| crystal | space group | case | theory | remark | defect formation energy E^f for a mid-gap Fermi level [eV] |
|---|---|---|---|---|---|
| ordered W0.875Mo0.125Se2 | P-6m2 | Mo(W), site 3j at 0.5 0.5 0, in the growth that favours it most | r2SCAN+rVV10 with HSE06 band edges | - | -0.02 |
| ordered Mg0.5Hg0.25Cd0.25S | I-42m | Li(Mg), in the growth that favours it most | r2SCAN with HSE06 band edges | further charges may be stable | 0.40 |
| Cu4Zr7S16 | R3m | vanadium on the Zr site, site 9b at 0.16 0.84 0.39, in the growth that favours it most | r2SCAN with HSE06 band edges | - | 1.19 |
| ordered Sb2Se1.5S1.5 | Pmc21 | V(Se), site 2a at 0 0.05 0.69, in the growth that favours it most | r2SCAN+rVV10 with HSE06 band edges | further charges may be stable | 0.66 |
| WS2 | P-6m2 | S(i), in the growth that favours it most | r2SCAN+rVV10 with HSE06 band edges | further charges may be stable | 1.81 |
| Ruddlesden–Popper Ba3Zr2O7 | - | F(O), site 4e at 0 0 0.31, in the growth that favours it most | r2SCAN with HSE06 band edges | further charges may be stable | -1.29 |
| InGa2As3 | Cc | In(Ga), site 4a at 0.5 0.25 -0.0, in the growth that favours it most | r2SCAN+rVV10 with HSE06 band edges | - | 0.08 |
| 2H-MoS2 | P63/mmc | N(i), in the growth that favours it most | r2SCAN+rVV10 with HSE06 band edges | - | 3.43 |
| alpha-BaCu2Se2 | - | Cu(i), in the growth that favours it most | r2SCAN with HSE06 band edges | - | 1.45 |
| Al2Se3 | Cc | Be(Al), site 4a at 0 0.08 0, in the growth that favours it most | r2SCAN+rVV10 with HSE06 band edges | further charges may be stable | 0.16 |
| MgSnP2 | I-42d | P(Sn), in the growth that favours it most | r2SCAN with HSE06 band edges | further charges may be stable | 1.23 |
| La2ZnPdO6 | P21/c | F on O's site, site 4e at 0.34 0.21 0.05, in equilibrium with the phases into which the crystal would decompose | r2SCAN with HSE06 band edges | - | 0.93 |
| BiVO4 | Pbcn | v(O), site 8d at 0.15 0.31 0.04, in the growth that favours it most | r2SCAN with HSE06 band edges | further charges may be stable | -0.63 |
| Ca5MgTe6 | C2/m | Li(Ca), site 2a at 0 0 0, in the growth that favours it most | r2SCAN+rVV10 with HSE06 band edges | further charges may be stable | -0.13 |
| Th2O(PO4)2 | Cmce | Li(i), in the growth that favours it most | r2SCAN with HSE06 band edges | further charges may be stable | 0.89 |
| ordered LiTa0.5Nb0.5O3 | R3 | V(Li), site 3a at 0 0 0, in the growth that favours it most | r2SCAN with HSE06 band edges | - | 0.59 |
| Ca(OH)Cl | P63mc | H(i), in the growth that favours it most | r2SCAN with HSE06 band edges | - | 1.95 |
| Cs3Al2Sb3 | P21/m | V(Sb), site 2e at 0.68 0.25 0.27, in the growth that favours it most | r2SCAN+rVV10 with HSE06 band edges | further charges may be stable | 0.97 |
| 8H-SiC | - | Al(Si), site 2b at 1/3 2/3 0.75, in the growth that favours it most | r2SCAN with HSE06 band edges | further charges may be stable | 0.85 |
| tetragonal BaTiO3 | P4mm | Ta on Ti's site, in the growth that favours it most | r2SCAN with HSE06 band edges | further charges may be stable; By its imaginary polar vibration the perfect crystal would distort at 0 K, and these numbers are for the undistorted form | -1.44 |
| ordered MgTe0.5Se0.5 | I-42d | Se(i), in the growth that favours it most | r2SCAN+rVV10 with HSE06 band edges | further charges may be stable | 2.14 |
| KNa2P3O9 | P-1 | Tb on Na's site, site 2i at 0.23 0.93 0.83, in the growth that favours it most | r2SCAN with HSE06 band edges | further charges may be stable | 1.41 |
| BaZn2O3 | Immm | V(Ba), in the growth that favours it most | r2SCAN with HSE06 band edges | - | 0.59 |
| B2AsP | P-4m2 | As(P), in the growth that favours it most | r2SCAN with HSE06 band edges | - | 0.03 |
| two-layer pseudowollastonite (CaSiO3) | - | V(O), site 8f at 0.23 0.4 0.39, in the growth that favours it most | r2SCAN with HSE06 band edges | further charges may be stable | 1.07 |
| InGa2Sb3 | Cc | V(Ga), site 4a at 0.5 0.25 1.0, in the growth that favours it most | r2SCAN+rVV10 with HSE06 band edges | further charges may be stable | 1.87 |
| Bi2(SeO3)2(SeO4) | C2/c | interstitial H, in equilibrium with the phases into which the crystal would decompose | r2SCAN with HSE06 band edges | - | 1.08 |
| Ge2SiS4 | P21/c | V(Si), in the growth that favours it most | r2SCAN+rVV10 with HSE06 band edges | further charges may be stable | 1.51 |
| YBi(PO4)2 | I-4m2 | H(i), in the growth that favours it most | r2SCAN with HSE06 band edges | - | 1.66 |
| ordered Mg0.5Zn0.5Se | Cm | Se(Zn), site 2a at 0.75 0 0.25, in the growth that favours it most | r2SCAN+rVV10 with HSE06 band edges | further charges may be stable | 1.89 |
| langasite-type Ca3Al3NbSi2O14 | - | P(Si), in the growth that favours it most | r2SCAN with HSE06 band edges | - | -0.66 |
| Ca3Al2Si3O12 | Ia-3d | N on O's site, in the growth that favours it most | r2SCAN with HSE06 band edges | - | 1.99 |